DFT results

When Bi2 Li1 O7 Sc1 (No. 5) is calculated with DFT-PBE, the volume of the conventional unit cell is 307.1 Å³ and the number of formula units Z is 2.

When Be2 Te3 Zn1 (No. 44) is calculated with r²SCAN+rVV10, the volume of the conventional unit cell is 290.2 Å³, the number of atoms in the cell is 12 and the volume per atom is 24.18 Å³.

We ran DFT (LDA) on 9R-ZnS (No. 160) and found that its volume of the conventional unit cell (hexagonal axes, 18 atoms) is 336.8 Å³.

When Bi4 Ir4 S1 Te3 (No. 146) is calculated with PET-OMAD-S (machine-learned potential), the volume of the conventional unit cell (hexagonal axes) is 803.9 Å³ and the number of formula units Z is 3.

When SrBiO2I (P21/m) is calculated with r²SCAN+rVV10, the volume of the conventional unit cell (10 atoms) is 246.2 Å³.

We ran DFT (r2SCAN) on Be1 Pd7 (No. 146) and found that its volume of the conventional unit cell (hexagonal axes) is 687.8 Å³ and its number of formula units Z is 6.

When Hf4 Nb1 Re4 Ta3 (No. 10) is calculated with SevenNet-0 (machine-learned potential), the volume of the conventional unit cell (12 atoms) is 224.8 Å³ and the volume per atom is 18.73 Å³.

When Al1 Fr2 Na1 P2 (No. 72) is calculated with r²SCAN+rVV10, the volume of the conventional unit cell (Z = 4) is 714.7 Å³.

When Ge4 Pd1 Pt2 (No. 166) is calculated with PET-MAD-S 1.6 (machine-learned potential), the volume of the conventional unit cell (hexagonal axes, Z = 3) is 369.1 Å³.

When spinel CdAl2S4 is calculated with DFT-PBEsol, the volume of the conventional unit cell is 1078 Å³ and the number of formula units Z is 8.

We ran DFT-PBEsol on Ag5 Mg2 Pd5 (No. 12) and found that its volume of the conventional unit cell (24 atoms) is 375.8 Å³.

We ran DFT (r2SCAN) on Ca1 Mn2 O8 Sr3 (No. 99) and found that its volume of the conventional unit cell is 174.2 Å³ and its number of atoms in the cell is 14.